DFT results

| compound | space group | system | functional | result |
|---|---|---|---|---|
| AgPdSn₂ | P3̄m1 | on the lattice of AgCuSn2 | DFT-PBEsol | in-plane ρ0 × λ (⊥ c) 9.476 10⁻¹⁶ Ω m²; c-axis resistivity scaling figure of merit (ρ0λ) 13.78 10⁻¹⁶ Ω m² |
| Ni₃OsAl₄ | Im3̄m | - | rSCAN | density of states N(E) averaged over approximately EF ± 0.4 eV 0.378 states/eV per atom; ΔH_mix relative to OsAl (Pm3̄m) and NiAl (Pm3̄m) -22.13 meV/atom |
| NaCr3O8 | C2/m | - | DFT-PBE | ΔHf -1.90 eV/atom |
| WSe2: monolayer WSe2 with 2 Nb added, and 1 Se and 2 W removed, structure f5fe5d | - | - | PBEsol | E − E_initial -3.51 eV |